{"formula": "cubic perovskite RbMgF3", "sg": "Pm-3m", "xc": "PET-OMAD-S (machine-learned potential)", "volume of the conventional unit cell [Å³]": 66.96, "number of atoms in the cell": 5}
{"formula": "tetragonal Na₂RuClBr₅", "sg": "I4mm, No. 107", "xc": "DFT-PBEsol", "conventional cell volume (18 atoms) [Å³]": 510.4}
{"formula": "orthorhombic Cr₃WO₈", "sg": "Cmmm, No. 65", "xc": "r²SCAN+U", "unit cell volume [Å³]": 244.1, "number of formula units Z": 2}
{"formula": "CsCl-type LaHg", "sg": "Pm-3m, No. 221", "xc": "PET-OMAD-S (machine-learned potential)", "unit cell volume [Å³]": 56.49, "number of formula units Z": 1, "volume per atom [Å³]": 28.24}
{"formula": "monoclinic HfSnS₄", "sg": "C2/m, No. 12", "xc": "rev-vdW-DF2", "cell volume V (Z = 2) [Å³]": 272.8}
{"formula": "tetragonal Na₂SrSiS₄", "sg": "I-4, No. 82", "xc": "DFT-PBEsol", "cell volume [Å³]": 392.4, "number of atoms in the cell": 16}
{"formula": "tetragonal BaAlSiF", "sg": "P4/nmm, No. 129", "xc": "PET-MAD-S 1.6 (machine-learned potential)", "volume of the conventional unit cell [Å³]": 174.0, "number of formula units Z": 2}
{"formula": "orthorhombic Ca₂Ti₂S₅O", "sg": "Fmm2, No. 42", "xc": "hybrid DFT (HSE06)", "volume of the unit cell (Z = 4) [Å³]": 740.7}
{"formula": "cubic Rb₂TlSbCl₆", "sg": "Fm-3m, No. 225", "xc": "DFT-PBE", "cell volume V [Å³]": 1474, "number of atoms in the cell": 40}
{"formula": "TaCoCu", "sg": "Imma", "xc": "DFT (r2SCAN)", "volume of the conventional unit cell (12 atoms) [Å³]": 154.1}
{"formula": "monoclinic YAgSe₂", "sg": "P2/m, No. 10", "xc": "DFT-PBEsol", "conventional cell volume (Z = 2) [Å³]": 200.7}
{"formula": "orthorhombic Er₂Ni₃Si₅", "sg": "Ibam, No. 72", "xc": "DFT-PBE", "cell volume [Å³]": 594.0, "number of formula units Z": 4, "volume per atom [Å³]": 14.85}
{"formula": "cubic MgRhPdZn", "sg": "F-43m, No. 216", "xc": "DFT (r2SCAN)", "cell volume (Z = 4) [Å³]": 227.1}
{"formula": "monoclinic Be₂Pb₂BiSb₃", "sg": "C2, No. 5", "xc": "DFT-PBEsol", "unit cell volume [Å³]": 468.5, "number of atoms in the cell": 16, "volume per atom [Å³]": 29.28}
{"formula": "PdAgSn6", "sg": "R-3", "xc": "hybrid DFT (HSE06)", "volume of the unit cell (hexagonal axes, 24 atoms) [Å³]": 599.0}
{"formula": "Nb2S5", "sg": "I4/mmm", "xc": "WC", "unit cell volume (14 atoms) [Å³]": 476.6}
{"formula": "YTiO3F", "sg": "C2/m", "xc": "DFT (r2SCAN)", "conventional cell volume [Å³]": 325.2, "number of formula units Z": 4, "volume per atom [Å³]": 13.55}
{"formula": "Rb3O", "sg": "P63/mcm", "xc": "DFT (r2SCAN)", "unit-cell volume (Z = 2) [Å³]": 446.1}
{"formula": "orthorhombic CsKMg₂BiSb", "sg": "Aem2, No. 39", "xc": "PET-MAD-S 1.6 (machine-learned potential)", "cell volume V [Å³]": 1704, "number of formula units Z": 8, "volume per atom [Å³]": 35.50}
{"formula": "rhombohedral KMg(OH)₃", "sg": "R3, No. 146", "xc": "r²SCAN+rVV10", "cell volume (hexagonal axes, 24 atoms) [Å³]": 228.5}
{"formula": "CaPtAs", "sg": "P-6m2", "xc": "MACE-MPA-0 (machine-learned potential)", "cell volume [Å³]": 193.6, "number of formula units Z": 3, "volume per atom [Å³]": 21.51}
{"formula": "rhombohedral BeCd₂ZnTe₄", "sg": "R3m, No. 160", "xc": "PET-MAD-S 1.6 (machine-learned potential)", "unit cell volume (hexagonal axes, Z = 3) [Å³]": 726.0}
{"formula": "orthorhombic GeSiO₄", "sg": "Cmmm, No. 65", "xc": "DFT-PBEsol", "unit cell volume [Å³]": 104.4, "number of atoms in the cell": 12, "volume per atom [Å³]": 8.701}
{"formula": "Sr6SnPbNF", "sg": "F-43m", "xc": "DFT (r2SCAN)", "unit cell volume (40 atoms) [Å³]": 1145}